We ran LDA on aluminum monoxycarbide (Al2CO) in I-42d and found that its V/N is 11.0 Å³ per atom.
We ran r2SCAN with HSE06 band edges on Ni on Cu's site in Cu2SiSe3 in Cc (site 4a at 0.01 0.25 0.5) and found that its ZPL position for electron capture by a center of charge +1 is 0.84 eV, its relaxation energy E_rel (electron capture, initial charge +1) is 0.10 eV, its PL peak position for radiative electron capture by the +1 charge state is 0.75 eV and its 300 K emission peak width (FWHM) for capture of a CBM electron by the +1 charge state is 0.17 eV.